Computed values

Formula; Symmetry; Functional; Remark; Computed energy band gap [eV]
C24H28LiN8PrS4; I-4, #82; r2SCAN+rVV10; 4f levels left out; 2.62